Formula  Space group  System  Functional  Remark  E_form [eV]
Y2ScN3  Cmc21  neutral copper interstitial defect (Cu_i), 36-atom cell, μ_i = μ_i(pure element)  r²SCAN  -  3.06
Ga2AlAs2Sb  Pm  neutral vacant aluminum site (VAl) (next to 3 As and 1 Sb), 24-atom cell, μ_i = μ_i(pure element)  r²SCAN  doubtful  3.34
CaPtSi  P21/c  neutral vacant calcium site (VCa), under calcium-rich conditions  r²SCAN  -  2.89
ScAu2In  Fm-3m  neutral Sc vacancy, Sc-rich  r²SCAN  -  2.72
La2Y2Sn2O  I4/mmm  neutral tin antisite on the yttrium site (SnY), 35-atom cell, μ_i = μ_i(pure element)  MACE-MPA-0 (machine-learned potential)  -  1.56
In6AlP3As4  Cm  neutral In vacancy (site 4 of 6), 42-atom cell, from the pure elements  MACE-MPA-0 (machine-learned potential)  -  1.66
RhCu7  Fm-3m  neutral nitrogen interstitial defect (N_i), Rh-rich environment, 32 atoms per supercell  r2SCAN+SOC  -  1.54
BaNi3Zn2  P6/mmm  neutral Ba vacancy, 36-atom cell, from the pure elements  PBEsol  -  1.59
Bi2Sb2Se3Te3  -  neutral antimony antisite on the tellurium site (SbTe) (3-fold site) in a sheet, 20-atom cell, μ_i = μ_i(pure element)  r²SCAN  doubtful: the cells may differ in a second way, such as a distortion that only some of them made, so their differences needn't come from the stated change  1.05
α-zinc orthosilicate  -  neutral vacant silicon site (VSi), under silicon-rich conditions  r²SCAN  -  13.68
Y3ScSb2  Ibam  neutral vacant antimony site (VSb), under antimony-rich conditions  r2SCAN+rVV10  -  4.68
CaMo2Ge2C  P4/mmm  neutral calcium antisite on the molybdenum site (CaMo), 24-atom cell, μ_i = μ_i(pure element)  LDA  doubtful: it includes the strain energy of another functional's geometry  1.28
Ga2Al4P3As3  Pmm2  neutral gallium antisite on the aluminum site (GaAl) (site 1 of 4), 24-atom cell, μ_i = μ_i(pure element)  SG4  doubtful: it includes the strain energy of another functional's geometry  0.21
ZrIrCo4  F-43m  neutral vacant iridium site (VIr), 24-atom cell, μ_i = μ_i(pure element)  PBEsol  -  2.87
MnNiP  P-62m  neutral vacant manganese site (VMn), under manganese-rich conditions  r²SCAN  -  0.90
Y3IrRhPtZn3  P3  neutral vacant yttrium site (VY), 27-atom cell, μ_i = μ_i(pure element)  r2SCAN+SOC  doubtful: it includes the strain energy of another functional's geometry  3.89